Simulation summary

| Formula | Space group | Functional | rms vibrational amplitude of F in the a direction at 298 K [Å] | F rms displacement from equilibrium along b, ⟨u_b²⟩^(1/2), at 298 K [Å] | Root-mean-square displacement of fluorine along the c axis at 298 K [Å] |
|---|---|---|---|---|---|
| Sr2AuF6 | Cmce | r2SCAN | 0.120 | 0.120 | 0.120 |